At the r2SCAN+rVV10 level, the Sc(10-10)–GaTe monolayer interface (remark: the sheet didn't stay whole) shows an unrelaxed W_sep of 4.56 J/m2, an interlayer distance of 1.11 Å, a contact work function of 3.66 eV and a vacuum level change (sheet-covered minus bare surface) of 1.04 eV.
According to r2SCAN, Ba5Au2Zn [I4/mcm, No. 140] has a spontaneous magnetization of 0.004 T and a spin polarisation at the Fermi level of -29 %.